Simulation summary

monoclinic LaAl₂In₃Te₆ (Cm, no. 8); DFT (LDA); energy of mixing from LaInTe2 and AlInTe2 in the R3m structure 42.18 meV/atom